{"formula": "ZrTi2PtN", "sg": "P4/mmm, no. 123", "xc": "DFT-r2SCAN", "convex hull distance ΔE_hull [meV/atom]": 65, "cohesive energy [eV/atom]": 6.40, "DOS(E_F) [per eV per atom]": 0.61, "band value of the electronic specific heat coefficient [mJ/(mol K²)]": 7.15, "mass density [g cm⁻³]": 8.88, "formation energy with SOC [eV/atom]": -1.292}
{"formula": "MnRh3Ga4", "sg": "P4/mmm, no. 123", "xc": "DFT-r2SCAN", "convex hull distance ΔE_hull [meV/atom]": 41, "cohesive energy [eV/atom]": 4.44, "DOS(E_F) [per eV per atom]": 0.27, "band value of the electronic specific heat coefficient [mJ/(mol K²)]": 5.04, "mass density [g cm⁻³]": 9.76}
{"formula": "HfTi5Pt6", "sg": "Cmmm, no. 65", "xc": "DFT-r2SCAN", "convex hull distance ΔE_hull [meV/atom]": 53, "cohesive energy [eV/atom]": 6.31, "DOS(E_F) [per eV per atom]": 0.57, "band value of the electronic specific heat coefficient [mJ/(mol K²)]": 16.2, "mass density [g cm⁻³]": 13.94, "formation energy with SOC [eV/atom]": -0.981}
{"formula": "TiPd6Hg", "sg": "P4/mmm, no. 123", "xc": "DFT-r2SCAN", "convex hull distance ΔE_hull [meV/atom]": 0.0, "cohesive energy [eV/atom]": 4.17, "DOS(E_F) [per eV per atom]": 0.70, "band value of the electronic specific heat coefficient [mJ/(mol K²)]": 13.12, "mass density [g cm⁻³]": 11.9, "formation energy with SOC [eV/atom]": -0.454}
{"formula": "MgZn2Ga3", "sg": "R-3m, no. 166", "xc": "DFT-r2SCAN", "convex hull distance ΔE_hull [meV/atom]": 95, "cohesive energy [eV/atom]": 2.18, "DOS(E_F) [per eV per atom]": 0.31, "band value of the electronic specific heat coefficient [mJ/(mol K²)]": 4.38, "mass density [g cm⁻³]": 5.80}
{"formula": "Cu5Si2", "sg": "Cmcm, no. 63", "xc": "DFT-r2SCAN", "convex hull distance ΔE_hull [meV/atom]": 117, "cohesive energy [eV/atom]": 4.07, "DOS(E_F) [per eV per atom]": 0.33, "band value of the electronic specific heat coefficient [mJ/(mol K²)]": 5.39, "mass density [g cm⁻³]": 7.10}
{"formula": "K6VP4", "sg": "P6_3mc, no. 186", "xc": "r2SCAN+rVV10", "convex hull distance ΔE_hull [meV/atom]": 22, "cohesive energy [eV/atom]": 2.77, "DOS(E_F) [per eV per atom]": 0.88, "band value of the electronic specific heat coefficient [mJ/(mol K²)]": 22.9, "mass density [g cm⁻³]": 2.01}
{"formula": "Co2ZnAl3", "sg": "P4/mmm", "xc": "DFT-r2SCAN", "convex hull distance ΔE_hull [meV/atom]": 52, "cohesive energy [eV/atom]": 3.96, "DOS(E_F) [per eV per atom]": 0.22, "band value of the electronic specific heat coefficient [mJ/(mol K²)]": 3.18, "mass density [g cm⁻³]": 5.84}
{"formula": "Sr3Rh4Ga4", "sg": "I-43m, no. 217", "xc": "DFT-r2SCAN", "convex hull distance ΔE_hull [meV/atom]": 29, "cohesive energy [eV/atom]": 4.20, "DOS(E_F) [per eV per atom]": 0.45, "band value of the electronic specific heat coefficient [mJ/(mol K²)]": 11.7, "mass density [g cm⁻³]": 6.82}
{"formula": "HfCu4Al", "sg": "F-43m, no. 216", "xc": "DFT-r2SCAN", "convex hull distance ΔE_hull [meV/atom]": 73, "cohesive energy [eV/atom]": 4.45, "DOS(E_F) [per eV per atom]": 0.43, "band value of the electronic specific heat coefficient [mJ/(mol K²)]": 6.12, "mass density [g cm⁻³]": 9.37, "formation energy with SOC [eV/atom]": -0.197}
{"formula": "La2IrPt", "sg": "Amm2", "xc": "DFT-r2SCAN", "convex hull distance ΔE_hull [meV/atom]": 19, "cohesive energy [eV/atom]": 6.19, "DOS(E_F) [per eV per atom]": 0.49, "band value of the electronic specific heat coefficient [mJ/(mol K²)]": 4.56, "mass density [g cm⁻³]": 11.24, "formation energy with SOC [eV/atom]": -0.983}
{"formula": "La8ZnBi5", "sg": "I-4", "xc": "r2SCAN+rVV10", "convex hull distance ΔE_hull [meV/atom]": 47, "cohesive energy [eV/atom]": 4.41, "DOS(E_F) [per eV per atom]": 0.98, "band value of the electronic specific heat coefficient [mJ/(mol K²)]": 32.3, "mass density [g cm⁻³]": 7.91, "formation energy with SOC [eV/atom]": -0.944}
{"formula": "V3Ru7", "sg": "Immm, no. 71", "xc": "DFT-r2SCAN", "convex hull distance ΔE_hull [meV/atom]": 110, "cohesive energy [eV/atom]": 5.93, "DOS(E_F) [per eV per atom]": 0.85, "band value of the electronic specific heat coefficient [mJ/(mol K²)]": 20.1, "mass density [g cm⁻³]": 10.62}
{"formula": "TaV3Ru4", "sg": "R-3m", "xc": "DFT-r2SCAN", "convex hull distance ΔE_hull [meV/atom]": 57, "cohesive energy [eV/atom]": 6.21, "DOS(E_F) [per eV per atom]": 0.80, "band value of the electronic specific heat coefficient [mJ/(mol K²)]": 15.12, "mass density [g cm⁻³]": 10.84, "formation energy with SOC [eV/atom]": -0.320}
{"formula": "CeOs2Si2", "sg": "I4/mmm, no. 139", "xc": "DFT-r2SCAN", "convex hull distance ΔE_hull [meV/atom]": 0.0, "cohesive energy [eV/atom]": 6.69, "DOS(E_F) [per eV per atom]": 0.82, "band value of the electronic specific heat coefficient [mJ/(mol K²)]": 9.70, "mass density [g cm⁻³]": 11.11, "formation energy with SOC [eV/atom]": -0.763}
{"formula": "BaRh4Ge6", "sg": "I-42m, no. 121", "xc": "DFT-r2SCAN", "convex hull distance ΔE_hull [meV/atom]": 76, "cohesive energy [eV/atom]": 4.78, "DOS(E_F) [per eV per atom]": 0.26, "band value of the electronic specific heat coefficient [mJ/(mol K²)]": 6.7, "mass density [g cm⁻³]": 8.08}